DFT results

I₄SnSr (C2/m, monoclinic) by r2SCAN+rVV10 shifted to the HSE06 gap → static refractive index n(0) 2.24, electronic dielectric constant 5.01, refractive index at 589 nm 2.40, birefringence in the long-wavelength limit 0.063, refractive-index anisotropy at 589 nm 0.089, Abbe number 9.7
Ra2SrIrO6 (Fm-3m) by r2SCAN shifted to the HSE06 gap → static refractive index n(0) 2.31, electronic dielectric constant 5.33, refractive index at 589 nm 2.72, photon energy at which the direct absorption coefficient reaches 1 μm⁻¹ 2.16 eV, calculated absorption onset relative to the band gap 0.33 eV, photon energy at which the direct absorption coefficient reaches 10 μm⁻¹ 2.35 eV
antifluorite Na2Se (Fm-3m) by r2SCAN+rVV10 shifted to the HSE06 gap → static refractive index n(0) 1.91, electronic dielectric constant 3.66, refractive index at 589 nm 2.01, Abbe number 12, photon energy at which the direct absorption coefficient reaches 1 μm⁻¹ 3.06 eV, calculated absorption onset relative to the band gap 0.01 eV
CaCrF₆ (R3̄, rhombohedral) by r2SCAN+U shifted to the HSE06 gap → static refractive index n(0) 1.54, electronic dielectric constant 2.36, refractive index at 589 nm 1.56, birefringence in the long-wavelength limit 0.004, refractive-index anisotropy at 589 nm 0.004, Abbe number 30
O₆SrTeZr (P3̄1c, trigonal) by r2SCAN shifted to the HSE06 gap → static refractive index n(0) 1.83, electronic dielectric constant 3.34, refractive index at 589 nm 1.86, birefringence in the long-wavelength limit 0.098, refractive-index anisotropy at 589 nm 0.106, Abbe number 43
F₂ORu (P2₁, monoclinic) by r2SCAN shifted to the HSE06 gap → static refractive index n(0) 2.90, electronic dielectric constant 8.42, refractive index at 589 nm 3.83, birefringence in the long-wavelength limit 0.747, refractive-index anisotropy at 589 nm 1.188, photon energy at which the direct absorption coefficient reaches 1 μm⁻¹ 1.75 eV
C14H18Br4GeN2 (C2/m) by r2SCAN+rVV10 shifted to the HSE06 gap → static refractive index n(0) 1.84, electronic dielectric constant 3.37, refractive index at 589 nm 1.89, birefringence in the long-wavelength limit 0.179, refractive-index anisotropy at 589 nm 0.193, Abbe number 22
AcCsMnS₄ (P2₁/m, monoclinic) by r2SCAN+rVV10 shifted to the HSE06 gap → static refractive index n(0) 2.42, electronic dielectric constant 5.84, refractive index at 589 nm 2.80, birefringence in the long-wavelength limit 0.280, refractive-index anisotropy at 589 nm 0.554, photon energy at which the direct absorption coefficient reaches 1 μm⁻¹ 1.34 eV